DFT results

Q: What does DFT (r2SCAN) give for MgGa2SiAs4 (space group Aem2, No. 39)?
A: The unit cell volume is 739.6 Å³, the number of formula units Z is 4 and the volume per atom is 23.11 Å³.

Task: estimate the PBE+U result for CaSb2O6 (space group Fm-3m, No. 225).
Answer: unit cell volume 488.8 Å³, number of atoms in the cell 36 and volume per atom 13.58 Å³

Q: What does DFT-PBEsol give for B11 TiAu (space group P4/nmm)?
A: The conventional cell volume (4 atoms) is 65.58 Å³ and the volume per atom is 16.39 Å³.

Q: What does DFT (r2SCAN) give for the Sr-Ga-Sn compound Sr3Ga4Sn2 (space group C2/m, No. 12)?
A: The unit cell volume (18 atoms) is 498.6 Å³ and the volume per atom is 27.70 Å³.

Q: What does DFT-PBEsol give for tetragonal PbTiO3 (space group P4mm) (remark: doubtful: it relaxed to a cell whose proportions differ from the given one's by over 8%)?
A: The volume of the conventional unit cell (5 atoms) is 63.52 Å³.

Task: estimate the PET-OMat-S (machine-learned potential) result for Cs2AgSbCl6 double perovskite (space group Fm-3m).
Answer: volume of the conventional unit cell 1274 Å³ and number of formula units Z 4

Q: What does PET-MAD-S 1.6 (machine-learned potential) give for ordered CuIn0.5Ga0.5Se2 (space group I-4, No. 82)?
A: The cell volume V is 400.5 Å³, the number of atoms in the cell is 16 and the volume per atom is 25.03 Å³.

Q: What does DFT (r2SCAN) give for Mn2FeTaO6 (manganese iron tantalum oxide) (space group R3, No. 146)?
A: The cell volume V (hexagonal axes, 30 atoms) is 331.5 Å³ and the volume per atom is 11.05 Å³.

Task: estimate the r²SCAN+rVV10 result for Ta5MoC5 (space group P1).
Answer: volume of the conventional unit cell (Z = 1) 129.5 Å³

Q: What does DFT (r2SCAN) give for MgCdSi (magnesium cadmium silicide) (space group P6_3mc, No. 186)?
A: The unit cell volume (6 atoms) is 124.0 Å³.

Task: estimate the DFT (r2SCAN) result for Ba3LuSb2O9 (space group Immm, No. 71).
Answer: unit cell volume (Z = 4) 890.4 Å³

Task: estimate the SevenNet-0 (machine-learned potential) result for the Pt-Zn compound PtZn7 (space group Fm-3m, No. 225).
Answer: cell volume (32 atoms) 461.0 Å³ and volume per atom 14.41 Å³

Task: estimate the DFT (r2SCAN) result for Ga5N2As3 (space group I-4m2, No. 119).
Answer: unit cell volume (Z = 2) 348.7 Å³ and volume per atom 17.44 Å³

Task: estimate the rVV10 result for Ca2HgNSb (space group P4/mmm, No. 123).
Answer: cell volume (5 atoms) 112.5 Å³ and volume per atom 22.50 Å³

Task: estimate the PBE+U result for EuCoGe2 (space group Immm).
Answer: cell volume (32 atoms) 623.7 Å³ and volume per atom 19.49 Å³

Task: estimate the DFT (r2SCAN) result for the Cr-Ru-Rh compound Cr3RuRh6 (space group P2_1/m, No. 11).
Answer: volume of the conventional unit cell (20 atoms) 270.6 Å³ and volume per atom 13.53 Å³

Q: What does DFT (r2SCAN) give for TiHfN2 (space group R-3m)?
A: The volume of the conventional unit cell (hexagonal axes, 12 atoms) is 127.3 Å³ and the volume per atom is 10.61 Å³.

Q: What does OFR2 give for the V-Mn-Os compound V4Mn3Os (space group Pmmm, No. 47)?
A: The unit cell volume (8 atoms) is 96.40 Å³ and the volume per atom is 12.05 Å³.

Task: estimate the DFT-PBEsol result for HfNbTi2N2 (hafnium niobium titanium nitride) (space group Pm, No. 6).
Answer: cell volume V (6 atoms) 78.46 Å³ and volume per atom 13.08 Å³

Q: What does DFT-PBEsol give for CaMg5Se6 (calcium magnesium selenide) (space group C2/m, No. 12)?
A: The cell volume V (Z = 2) is 505.9 Å³ and the volume per atom is 21.08 Å³.

Task: estimate the hybrid DFT (HSE06) result for the Zr-W-In compound Zr2WIn (space group P4/mmm, No. 123).
Answer: unit-cell volume (4 atoms) 81.70 Å³ and volume per atom 20.43 Å³

Task: estimate the MACE-MPA-0 (machine-learned potential) result for HfSnO4 (hafnium tin oxide) (space group Pmma, No. 51).
Answer: volume of the conventional unit cell (12 atoms) 250.5 Å³

Q: What does hybrid DFT (HSE06) give for SiB4O8 (space group I-4, No. 82)?
A: The unit cell volume is 478.4 Å³ and the number of formula units Z is 2.

Q: What does HSE06+D3(BJ) give for YSbS4 (space group P2/m, No. 10)?
A: The unit cell volume (Z = 1) is 138.3 Å³.

Q: What does PET-OMat-S (machine-learned potential) give for the Cu-In-Sn compound CuInSn2 (space group P4/mmm, No. 123)?
A: The cell volume V (Z = 1) is 93.26 Å³.

Task: estimate the DFT (r2SCAN) result for K2AgNbS4 (potassium silver niobium sulfide) (space group Fddd, No. 70).
Answer: unit cell volume (Z = 8) 1787 Å³

Q: What does SCAN give for SrMg2InZn (space group I4mm)?
A: The unit-cell volume (10 atoms) is 256.5 Å³.

Task: estimate the r²SCAN+rVV10 result for YBi3O6 (yttrium bismuth oxide) (space group R-3, No. 148).
Answer: unit-cell volume (hexagonal axes, Z = 6) 1014 Å³

Q: What does DFT-PBEsol give for Ge3S2Se (space group Cmcm, No. 63)?
A: The volume of the conventional unit cell (Z = 4) is 478.0 Å³.

Task: estimate the SevenNet-0 (machine-learned potential) result for Mg6S5Se (space group P3m1, No. 156).
Answer: volume of the unit cell 284.7 Å³ and number of formula units Z 1

Task: estimate the DFT (r2SCAN) result for Ba2Al2Si2O8Te (space group R-3, No. 148).
Answer: cell volume (hexagonal axes, 45 atoms) 852.8 Å³ and volume per atom 18.95 Å³

Q: What does hybrid DFT (HSE06) give for ScHf4Ti (space group Amm2)?
A: The volume of the conventional unit cell (Z = 2) is 264.1 Å³.